{"compound": "Cr₂N₆Th₃", "space_group": "No. 139", "method": "r2SCAN", "volume of the unit cell [Å³]": 289.3, "number of formula units Z": 2}
{"compound": "Li2Al3O4N", "space_group": "Cmc21", "method": "r2SCAN", "volume of the unit cell [Å³]": 402.0, "number of atoms in the cell": 40}
{"compound": "Br₃I₃Ru₂", "space_group": "No. 38", "method": "PBE+D3(BJ)", "volume of the unit cell [Å³]": 459.2, "number of formula units Z": 2}
{"compound": "MoTaW₂", "space_group": "No. 44", "method": "r2SCAN", "volume of the unit cell (Z = 2) [Å³]": 130.2}
{"compound": "BCr₃Fe₃P₂", "space_group": "No. 189", "method": "r2SCAN", "volume of the unit cell [Å³]": 98.55, "number of atoms in the cell": 9, "volume per atom [Å³]": 10.95}
{"compound": "NbCoGe", "space_group": "Pnma", "method": "r2SCAN", "volume of the unit cell (Z = 4) [Å³]": 167.0}
{"compound": "K3Nb2AsSe11", "space_group": "Cc", "method": "PBE0", "volume of the unit cell (Z = 4) [Å³]": 2009, "volume per atom [Å³]": 29.54}
{"compound": "TaVC2", "space_group": "P-6", "method": "PBEsol", "volume of the unit cell [Å³]": 126.1, "number of formula units Z": 3, "volume per atom [Å³]": 10.50}